Computed values

Q: What does r2SCAN+rVV10 with HSE06 band edges give for monoclinic La2Si2O7 (011) with a tetragonal InGaP2 (112) [zincblende (110)] overlayer?
A: The valence offset (film less substrate) is 1.90 eV and the conduction offset (film less substrate) is -3.27 eV.

Q: What does r2SCAN+rVV10 with HSE06 band edges give for cubic Ge (110) with a rhombohedral NaScO2 (0001) overlayer, fit 2?
A: The valence offset (film less substrate) is -1.01 eV and the conduction offset (film less substrate) is 4.11 eV.

Q: What does r2SCAN+rVV10 with HSE06 band edges give for cubic GaSb (110) with a cubic Na2Te (111) overlayer, fit 3?
A: The valence offset (film less substrate) is -0.121 eV and the conduction offset (film less substrate) is 1.98 eV.

Q: What does r2SCAN+rVV10 with HSE06 band edges give for orthorhombic LaLuO3 (100) with an orthorhombic Sr3P4 (100) overlayer?
A: The valence offset (film less substrate) is 3.18 eV and the conduction offset (film less substrate) is -1.88 eV.

Task: estimate the r2SCAN+rVV10 with HSE06 band edges result for orthorhombic CrSBr (001) with a hexagonal CuI (11-20) overlayer.
Answer: valence offset (film less substrate) 0.98 eV and conduction offset (film less substrate) 1.84 eV

Q: What does r2SCAN+rVV10 with HSE06 band edges give for I-42d CdSnP2(100) on Pnnm FeP2(101)?
A: The valence offset (film less substrate) is 0.27 eV and the conduction offset (film less substrate) is -0.14 eV.

Q: What does r2SCAN+rVV10 with HSE06 band edges give for R3m InSe(0001) on P63mc CdS(10-10)?
A: The valence offset (film less substrate) is 0.24 eV and the conduction offset (film less substrate) is -0.83 eV.

Task: estimate the r2SCAN+rVV10 with HSE06 band edges result for tetragonal CdSnP2 (100) with a tetragonal AlInAs2 (001) [zincblende (100)] overlayer, fit 3 (remark: not checked against measurements).
Answer: valence offset (film less substrate) 0.17 eV and conduction offset (film less substrate) 0.37 eV